Computed values

SnPbZn2SeTe3 (Pm) | DFT-LDA | minimum optical phonon frequency ω_min at the Γ point (imaginary modes negative): 30.93 1/cm
Mg2TiO4 (C2/m), on the lattice of Mg2HfO4 | r²SCAN | minimum optical phonon frequency ω_min at the Γ point (imaginary modes negative): -291.2 1/cm | average ε∞: 3.958 | mean long-wavelength refractive index: 1.990; vs lab value: unstrained Mg2TiO4 (cubic, Fd-3m): refractive index = 1.959 (at 589 nm)
half-Heusler CoVGe | PET-OMat-S (machine-learned potential) | minimum optical phonon frequency ω_min at the Γ point (imaginary modes negative): 245.2 1/cm | average κL at 300 K: 22.40 W/(m·K) | direction-averaged lattice contribution to the thermal conductivity at 300 K with every element isotopically pure: 23.49 W/(m·K)
Cd3Sn2ZnO6 (C2) | r²SCAN | minimum optical phonon frequency ω_min at the Γ point (imaginary modes negative): -86.62 1/cm